First-principles data

* Pm-3m AuZn(110) on I4/mmm La2O2Te(103): r2SCAN+rVV10 shortest interatomic distance across the interface 2.03 angstrom, interfacial dipole 1.63 eV